We ran TM on TiS (titanium monosulfide) [P-6m2, no. 187] and found that its unit cell volume is 29.30 Å³ and its number of atoms in the cell is 2.
We ran PET-OMat-S (machine-learned potential) on GeGa2Te4 [I-4m2, no. 119] and found that its unit cell volume is 399.4 Å³ and its number of formula units Z is 2.